First-principles data

At the PET-OMAD-S (machine-learned potential) level, K4ClF3 [#221] shows a unit cell volume of 180.9 Å³ and a number of atoms in the cell of 8.
According to MACE-MPA-0 (machine-learned potential), alpha-ThSi2-type LaSi2 has a unit cell volume of 256.9 Å³, a number of atoms in the cell of 12 and a volume per atom of 21.41 Å³.
According to WC, NbOS [Cmmm] has a volume of the unit cell of 183.3 Å³ and a number of formula units Z of 4.
At the MACE-MPA-0 (machine-learned potential) level, Fe12PdPt3 [#229] shows a cell volume V of 418.0 Å³ and a number of formula units Z of 2.
According to GFN1-xTB (tight binding), ZrV3C4 [#221] has a unit cell volume (Z = 1) of 76.93 Å³.
According to PBEsol, Cr2O3 [#167] has a unit cell volume (hexagonal axes, Z = 6) of 278.8 Å³ and a volume per atom of 9.293 Å³.
At the PBE level, LaIr3B2 [#191] shows a conventional cell volume of 84.39 Å³, a number of atoms in the cell of 6 and a volume per atom of 14.06 Å³.
According to r2SCAN, BiFeO3 [R3m] (remark: doubtful) has a unit cell volume (hexagonal axes, 15 atoms) of 198.6 Å³.
At the r2SCAN level, Ti3AuB4 [#187] shows a cell volume V (Z = 1) of 85.84 Å³ and a volume per atom of 10.73 Å³.
At the MACE-MPA-0 (machine-learned potential) level, CaHfPd4P4 [#12] shows a cell volume (20 atoms) of 325.2 Å³.
According to PBE, ordered PdSi0.25Ge0.75 [#6] has a conventional cell volume of 131.4 Å³, a number of atoms in the cell of 8 and a volume per atom of 16.43 Å³.
According to r2SCAN, TaNbAs2O10 [Pm] has a cell volume V of 159.0 Å³, a number of atoms in the cell of 14 and a volume per atom of 11.36 Å³.
According to PBEsol, Al2AsSbO8 [Cmmm] has a unit cell volume of 232.2 Å³, a number of formula units Z of 2 and a volume per atom of 9.673 Å³.
At the PBEsol level, Ca2HgPb [#225] shows a volume of the unit cell of 439.2 Å³ and a number of atoms in the cell of 16.
According to PBEsol, ordered InAs0.25P0.75 [#221] has a cell volume (8 atoms) of 167.2 Å³.
At the BLYP level, Sr2BiBr [R-3m] shows a unit cell volume (hexagonal axes) of 497.5 Å³, a number of formula units Z of 3 and a volume per atom of 41.46 Å³.